When Pd3Rh3Hf2 (space group Pmmm) is calculated with DFT (r2SCAN), the energy above the hull (EAH) is 41 meV per atom, the cohesion energy is 5.96 eV atom⁻¹, the electronic density of states at the Fermi level N(EF) is 0.75 per eV per atom, the unrenormalized Sommerfeld coefficient γ0 is 14.24 mJ/(mol K²), the ρ is 13.28 g/cm3 and the formation energy per atom including spin-orbit coupling is -0.792 eV atom⁻¹.
When HgNdCsSe3 (space group Cmcm) is calculated with r²SCAN+rVV10, the S_vib at 50 K is 60.0 J/(mol K), the S_vib at 100 K is 131.4 J/(mol K), the S_vib at 200 K is 223.8 J/(mol K), the S_vib at 298 K is 281.4 J/(mol K), the S_vib at 600 K is 385.2 J/(mol K) and the S_vib at 1000 K is 460.8 J/(mol K).
We ran r²SCAN+rVV10 on SnGe3S4 (space group Pm) and found that its constant-volume heat capacity at 50 K is 63.2 J/(mol K), its constant-volume heat capacity at 100 K is 122.4 J/(mol K), its constant-volume heat capacity at 200 K is 172.0 J/(mol K), its constant-volume heat capacity at 298 K is 186.4 J/(mol K), its constant-volume heat capacity at 600 K is 196.0 J/(mol K) and its constant-volume heat capacity at 1000 K is 198.4 J/(mol K).
When FeLi2Br4 (space group Cmmm) is calculated with r²SCAN+U, the constant-volume heat capacity at 50 K is 68.6 J/(mol K), the constant-volume heat capacity at 100 K is 126.0 J/(mol K), the constant-volume heat capacity at 200 K is 158.9 J/(mol K), the constant-volume heat capacity at 298 K is 167.3 J/(mol K), the constant-volume heat capacity at 600 K is 172.9 J/(mol K) and the constant-volume heat capacity at 1000 K is 173.6 J/(mol K).
We ran DFT (r2SCAN) on NiFe2Zr8 (space group C2/m) and found that its energy above the hull (EAH) is 135 meV per atom, its cohesion energy is 5.41 eV atom⁻¹, its electronic density of states at the Fermi level N(EF) is 0.91 per eV per atom, its unrenormalized Sommerfeld coefficient γ0 is 23.4 mJ/(mol K²) and its ρ is 6.94 g/cm3.
We ran r²SCAN+U, quasi-harmonic to first order, at constant pressure, with the electrons' part, if any on NiMgO2 (space group P4/mmm) and found that its heat capacity at constant pressure at room temperature (r2SCAN+U) is 78.4 J/(mol K).
We ran r²SCAN, harmonic, at constant volume on AlPmO3 (space group Pnma) and found that its constant-volume heat capacity at 298 K (r2SCAN, harmonic approximation) is 91.5 J/(mol K).
We ran harmonic phonons (r²SCAN, with PBEsol+U's Born charges) on FeTlF6 (space group R-3) and found that its entropy of lattice vibrations at 298 K at the r2SCAN level is 218.4 J/(mol K), its constant-volume heat capacity at 298 K (r2SCAN, harmonic approximation) is 171.2 J/(mol K), its r2SCAN maximum zone-center phonon frequency without the nonanalytic correction is 564 cm⁻¹, its r2SCAN imaginary soft-mode frequency (most negative value, 0 if none) is 0 cm⁻¹, its lowest zone-center optical phonon frequency from r2SCAN (imaginary modes shown as negative) is 112 cm⁻¹ and its mean vibrational frequency from the r²SCAN functional is 254 cm⁻¹.